Ni20Sc3P6 (space group Fm-3m, cubic)
functional: r2SCAN meta-GGA
E above hull: 11 meV/atom
cohesion energy: 4.94 eV per atom
total DOS at the Fermi energy: 0.41 per eV per atom
unrenormalized Sommerfeld coefficient γ_0: 27.8 mJ/(mol K²)
ρ: 7.36 g cm⁻³

Ba2LaIn2Bi4 (space group C2/m)
functional: r2SCAN+rVV10
E above hull: 43 meV/atom
cohesion energy: 3.49 eV per atom
total DOS at the Fermi energy: 0.38 per eV per atom
unrenormalized Sommerfeld coefficient γ_0: 8.01 mJ/(mol K²)
ρ: 7.48 g cm⁻³
ΔH_f (incl. SOC): -0.797 eV per atom

CoMnTi2 (space group P4/mmm, tetragonal)
functional: r2SCAN meta-GGA
E above hull: 23 meV/atom
cohesion energy: 4.60 eV per atom
total DOS at the Fermi energy: 0.41 per eV per atom
unrenormalized Sommerfeld coefficient γ_0: 3.92 mJ/(mol K²)
ρ: 6.70 g cm⁻³

SnGaPd2Ba (space group P4/nmm, tetragonal)
functional: r2SCAN meta-GGA
E above hull: 58 meV/atom
cohesion energy: 3.97 eV per atom
total DOS at the Fermi energy: 0.61 per eV per atom
unrenormalized Sommerfeld coefficient γ_0: 7.25 mJ/(mol K²)
ρ: 7.76 g cm⁻³
ΔH_f (incl. SOC): -0.704 eV per atom

In11Se16 (space group P-4m2, tetragonal)
functional: r2SCAN+rVV10
E above hull: 11 meV/atom
cohesion energy: 3.34 eV per atom
total DOS at the Fermi energy: 0.14 per eV per atom
unrenormalized Sommerfeld coefficient γ_0: 8.9 mJ/(mol K²)
ρ: 5.77 g cm⁻³

Au3Sr2 (space group R-3m, rhombohedral)
functional: r2SCAN meta-GGA
E above hull: 51 meV/atom
cohesion energy: 3.53 eV per atom
total DOS at the Fermi energy: 0.49 per eV per atom
unrenormalized Sommerfeld coefficient γ_0: 5.75 mJ/(mol K²)
ρ: 8.99 g cm⁻³
ΔH_f (incl. SOC): -0.742 eV per atom

Hf2ZrNi4P4 (space group Pm)
functional: r2SCAN meta-GGA
E above hull: 82 meV/atom
cohesion energy: 5.63 eV per atom
total DOS at the Fermi energy: 0.18 per eV per atom
unrenormalized Sommerfeld coefficient γ_0: 4.6 mJ/(mol K²)
ρ: 8.39 g cm⁻³
ΔH_f (incl. SOC): -1.033 eV per atom

ordered Hf1.5Ti0.5SnC (space group P3m1, trigonal)
functional: r2SCAN meta-GGA
E above hull: 14 meV/atom
cohesion energy: 6.50 eV per atom
total DOS at the Fermi energy: 0.40 per eV per atom
unrenormalized Sommerfeld coefficient γ_0: 3.80 mJ/(mol K²)
ρ: 10.48 g cm⁻³
ΔH_f (incl. SOC): -0.812 eV per atom